Computed values

| Formula | Space group | Case | Method | Remark | Result |
|---|---|---|---|---|---|
| Na3BiNp2Se6 | C2/m, #12 | - | r2SCAN+rVV10 | - | energy of formation -1.44 eV per atom |
| ZrMnRu2 | P4/mmm, #123 | - | r²SCAN | - | shear modulus 98.1 GPa; Young's modulus 251 GPa; Poisson ratio 0.28; density 9.36 g/cm³; hydrostatic bulk modulus 191 GPa; universal anisotropy index 0.07 |
| Cu3TaTeSe3 | R3m, #160 | - | r2SCAN shifted to the HSE06 gap | - | calculated onset above band gap 0.63 eV; onset of direct absorption at 10 per μm 2.99 eV; direct absorption at 589 nm 0.00 per μm; efficiency of an ideal solar cell 0.5 μm thick by direct absorption 5.2 % |
| LiMn2O4 | C2/m, #12 | (001) slab, terminated by a half-occupied layer of Mn, with Li beneath | r2SCAN+U | - | moment within spheres of topmost atoms (Mn) 3.90 μB |
| Sc3HfSn2C2 | P3m1, #156 | neutral antisite Sc on the Hf sublattice (ScHf), 32-atom cell | r²SCAN | - | mean outward shift of the defect site's first shell of neighbours 0.033 Å; largest shift of a host atom 0.033 Å |
| BaTiPoO6 | P-31c, #163 | - | r²SCAN | - | r2SCAN gap without the coupling 1.81 eV |
| AuCu3-type YSn3 | Pm-3m | - | r²SCAN | - | reflectance (450 nm) 70 %; reflectance (550 nm) 73 %; reflectance (633 nm) 72 %; reflectance (650 nm) 74 % |
| BaSrCa2Au | P4/mmm, #123 | - | r²SCAN | - | interband ε2 (0.5 eV) 54; interband ε2 (0.75 eV) 40; interband ε2 (1 eV) 26; interband ε2 (1.25 eV) 19; interband ε2 (1.5 eV) 13; interband ε2 (2 eV) 5.8 |
| Rb2K2RuO4 | C2/m, #12 | - | r²SCAN | - | mean Bader basin volume (Rb) 25.9 Å³; mean Bader basin volume (K) 19.6 Å³; mean Bader basin volume (Ru) 17.4 Å³; mean Bader basin volume (O) 17.1 Å³ |
| Na2CaZrSi2O7F2 | P21/c | Al on Si's site, site 4e at 0.35 0.62 0.83 | r2SCAN with HSE06 band edges | further charges may be stable | zero phonon line (electron capture at charge 0) 4.93 eV; relaxation energy (electron capture at charge 0) 1.57 eV; mean phonon energy (electron capture at charge 0) 72 meV; lower bound on the Huang Rhys factor (electron capture at charge 0) 21.8; classical barrier to nonradiative capture (electron capture at charge 0) 1.79 eV; emission peak if radiative (electron capture at charge 0) 3.35 eV |
| Mn3AuN | Pm-3m, #221 | - | r²SCAN | - | plasma frequency 3.23 eV; rms Fermi velocity 4.34 ×10⁵ m/s; resistivity times mean free path 23.1 ×10⁻¹⁶ Ω m²; spin polarisation of current 35 % |
| CaInGaO4 | Cmcm, #63 | - | r²SCAN | - | quadrupole coupling size (In) 258 MHz; highest NQR line (In) 41.6 MHz; field gradient Vzz (Ga) 4.73 ×10²¹ V/m²; field gradient's asymmetry (Ga) 0.16; quadrupole coupling size (Ga) 19.6 MHz; highest NQR line (Ga) 9.82 MHz |
| Ge2As2O7 | P-1, #2 | - | r²SCAN | - | electrons per atom (filled shells, As 4p) 1.6; band centre from the valence band top (filled shells, As 4p) -3.63 eV; electrons per atom (filled shells, O 2p) 5.0; band centre from the valence band top (filled shells, O 2p) -2.98 eV |
| BSiPN4 | R3, #146 | +4.5% biaxial strain in the (10-10) plane | optPBE-vdW | - | energy relative to the unstrained cell 63.27 meV/atom; mean in-plane stress, positive in tension 17.88 GPa |
| ScTi3Sb4 | P-3m1, #164 | - | r2SCAN+rVV10 | - | energy of formation -0.71 eV per atom |
| Zn2SnPbSb4 | I-4, #82 | - | r²SCAN | - | density of states within about 0.2 eV of the Fermi level 0.050 states/eV per atom |
| Sr2PtZn | R3m | - | GGA-PBEsol | - | volume 31.9 Å³ per atom |
| ordered GaSb0.75As0.25 | I-42m, #121 | Si-on-Ga substitution (SiGa) | HSE06 | - | transition level above valence band (+1/0) 0.87 eV; transition level below conduction band (+1/0) 0.00 eV |
| Mg2VN3 | C2/c, #15 | on the lattice of Mg2TaN3 | HISS+SOC | - | calculated smallest direct gap 2.214 eV |
| K2TcCl6 | Fm-3m, #225 | - | r2SCAN+rVV10 | - | electron density of states mass 3.0 m_e; effective density of conduction states at 300 K 1.3e+20 per cm³; distance to the next conduction band of its spin 0.14 eV; hole mass 2.2 m_e; hole density of states mass 3.4 m_e; effective density of valence states at 300 K 1.6e+20 per cm³ |
| Y3Ag3Au2 | P-62m | - | r²SCAN | - | calculated band gap 0.00 eV |
| eringaite (Ca3Sc2Si3O12) | - | - | r²SCAN | - | rms displacement along one axis at 0 K (Ca) 0.046 Å; rms displacement along one axis at 0 K (Sc) 0.039 Å; rms displacement along one axis at 0 K (Si) 0.039 Å; rms displacement along one axis at 0 K (O) 0.053 Å |
| Sc3AlN4 | Cmmm | - | r²SCAN | - | volume 10.7 Å³ per atom |
| tetragonal RuO2 (110)/tetragonal SnO (001) interface | - | - | r2SCAN+rVV10 with HSE06 band edges | this method failed a lab check: a barrier's change between two metals on one substrate | electron barrier -0.05 eV; hole barrier 0.29 eV |